Calculated properties

Task: estimate the PET-MAD-S 1.6 (machine-learned potential) result for Y5ScZn6 (space group Immm).
Answer: conventional cell volume 528.4 Å³ and number of atoms in the cell 24

Task: estimate the DFT-PBEsol result for wurtzite AlAs (space group P6₃mc).
Answer: volume of the conventional unit cell 91.83 Å³, number of atoms in the cell 4 and volume per atom 22.96 Å³

Task: estimate the DFT-HSE06 result for trigonal Mg₂CdZn₃S₆ (space group P3m1).
Answer: unit-cell volume 208.8 Å³ and number of formula units Z 1

Q: What does r2SCAN+rVV10 give for monoclinic BiTa₂S₇ (space group P2₁/m)?
A: The unit cell volume is 430.8 Å³ and the number of formula units Z is 2.